DFT results

* monoclinic C6H6AgBF4N4 [No. 7]: r2SCAN+rVV10 stiffness matrix element C11 39.2 GPa, stiffness matrix element C12 6.3 GPa, stiffness matrix element C13 24.3 GPa, stiffness matrix element C22 28.6 GPa, stiffness matrix element C23 6.6 GPa, stiffness matrix element C33 25.2 GPa